| formula | space group | theory | result |
|---|---|---|---|
| monoclinic CsTa2RuTe2Se | P21/m, No. 11 | DFT (r2SCAN) | a-axis plasma energy ħω_p 0.32 eV; plasma frequency ωp along b 2.55 eV; ωp,c 0.22 eV; Drude plasma frequency anisotropy ratio at the r2SCAN level (largest over second largest of the three axes) 7.1 |
| monoclinic Bi5S7 | C2/m, No. 12 | r2SCAN+rVV10 | a-axis plasma energy ħω_p 2.66 eV; plasma frequency ωp along b 3.40 eV; ωp,c 1.42 eV; maximum directional plasma frequency ωp,max 3.40 eV |
| rhombohedral Mo3S4 | R-3, No. 148 | r2SCAN+rVV10 | a-axis plasma energy ħω_p 1.70 eV; plasma frequency ωp along b 1.70 eV; ωp,c 1.60 eV; maximum directional plasma frequency ωp,max 1.70 eV |